DFT results

r2SCAN run on AlBa4SbO8 (space group Cmmm) finished: high-frequency dielectric constant = 3.91, ionic dielectric constant = 14.1, n = 1.98, refractive index anisotropy (Δn) = 0.006, reflectance in the transparent region below the gap = 0.108, high-frequency polarizability α∞ = 25.3 Å³ per formula unit
r2SCAN and r2SCAN+rVV10 run on HfSe2O8 (space group P-3m1) (remark: has imaginary modes) finished: high-frequency dielectric constant = 3.16, n = 1.78, refractive index anisotropy (Δn) = 0.075, reflectance in the transparent region below the gap = 0.078, high-frequency polarizability α∞ = 15.8 Å³ per formula unit, highest infrared-active longitudinal optical mode frequency = 1054 cm⁻¹
HSE06 run on BaCaTe4 (space group P4/nbm) finished: high-frequency dielectric constant = 8.17, n = 2.86, refractive index anisotropy (Δn) = 0.661, reflectance in the transparent region below the gap = 0.232, high-frequency polarizability α∞ = 34.9 Å³ per formula unit
r2SCAN run on gamma-CaSO4 (space group P6_422) finished: high-frequency dielectric constant = 2.34, ionic dielectric constant = 3.61, n = 1.53, refractive index anisotropy (Δn) = 0.066, reflectance in the transparent region below the gap = 0.044, high-frequency polarizability α∞ = 6.52 Å³ per formula unit [measured: refractive index = 1.505 (soluble anhydrite); CaSO4 (anhydrite, Cmcm): electronic permittivity = 2.5 (polycrystal, optical frequencies), size of the birefringence = 0.044 (at 589 nm, gamma minus alpha)]
HSE06 run on NH4CdPO4·H2O (space group Pnma) finished: high-frequency dielectric constant = 2.57, n = 1.60, refractive index anisotropy (Δn) = 0.036, reflectance in the transparent region below the gap = 0.054, high-frequency polarizability α∞ = 10.4 Å³ per formula unit
r2SCAN0 run on Zn2Ge3O8 (space group P4332) finished: high-frequency dielectric constant = 3.34, lowest optical phonon frequency at Γ = 120 cm⁻¹, frequency of the highest optical mode at the Γ point (LO–TO splitting included) = 818 cm⁻¹
r2SCAN run on Al4ZnAs4Se (space group R3m) finished: high-frequency dielectric constant = 7.87, ionic dielectric constant = 2.30, n = 2.81, refractive index anisotropy (Δn) = 0.018, reflectance in the transparent region below the gap = 0.225, high-frequency polarizability α∞ = 38.0 Å³ per formula unit
HSE06 run on MgZn4Te5 (space group P3m1) finished: high-frequency dielectric constant = 6.73, n = 2.59, refractive index anisotropy (Δn) = 0.002, reflectance in the transparent region below the gap = 0.197, high-frequency polarizability α∞ = 45.6 Å³ per formula unit
HSE06 run on Ce3Si6N11 (space group P4bm) finished: high-frequency dielectric constant = 4.93, n = 2.22, refractive index anisotropy (Δn) = 0.078, reflectance in the transparent region below the gap = 0.144, high-frequency polarizability α∞ = 33.7 Å³ per formula unit
r2SCANh run on Ga2SrS4 (space group Fddd) finished: high-frequency dielectric constant = 4.66, lowest optical phonon frequency at Γ = 57 cm⁻¹, frequency of the highest optical mode at the Γ point (LO–TO splitting included) = 415 cm⁻¹
r2SCAN run on ZnNa2GeO4 (space group Pc) finished: high-frequency dielectric constant = 2.88
PBEsol+U run on NbCa6O8 (space group Fm-3m) finished: high-frequency dielectric constant = 3.86, ionic dielectric constant = 9.26, n = 1.97, refractive index anisotropy (Δn) = 0.000, reflectance in the transparent region below the gap = 0.106, high-frequency polarizability α∞ = 24.6 Å³ per formula unit